Simulation summary

CoAsO4 (Pnc2) by G0W0+BSE -> energy of the lowest optically active exciton 2.993 eV
SrRuCdH6 (Cm) by HSE06+BSE -> energy of the lowest optically active exciton 3.002 eV, refractive index at 589 nm including excitonic effects 2.452
K2AgIrH6 (P-3m1) by HSE06+BSE -> energy of the lowest optically active exciton 3.069 eV, refractive index at 589 nm including excitonic effects 2.113